First-principles data

Crystal & Space group & Theory & Bulk modulus [GPa] \\
\hline
Ba2Cd2Sb3 & C2/m & r²SCAN+rVV10 & 39 \\